Simulation summary

## tetragonal Rh3Cr2 in I4/mmm
r2SCAN meta-GGA results
largest atomic moment: 2.74 μB
magnetisation: 0.00 T
size of the spin polarisation at Fermi level: 0.00 %
lead of parallel spins over the best other order: -235 meV per magnetic atom

## CaGaF5 in P212121
r2SCAN meta-GGA results
energy above hull: 20 meV/atom
cohesive energy: 4.79 eV/atom
density: 3.84 g/cm³